| formula | symmetry | case | functional | remark | result |
|---|---|---|---|---|---|
| 4H-silicon carbide | P63mc | carbon-site tungsten, on the 2b lattice site, (x, y, z) = (1/3, 2/3, 0.44) | r2SCAN with HSE06 band edges | further charges may be stable | relaxation energy (electron capture at charge +2) 0.78 eV; mean phonon energy (electron capture at charge +2) 36 meV; lower bound on the Huang Rhys factor (electron capture at charge +2) 21.4; classical barrier to nonradiative capture (electron capture at charge +2) 0.36 eV; emission peak if radiative (electron capture at charge +2) 1.05 eV |
| fluorite-type barium fluoride | - | lithium at an interstitial site | r2SCAN with HSE06 band edges | further charges may be stable | relaxation energy (hole capture at charge 0) 1.68 eV; mean phonon energy (hole capture at charge 0) 34 meV; lower bound on the Huang Rhys factor (hole capture at charge 0) 49.7; emission peak if radiative (hole capture at charge 0) 6.05 eV |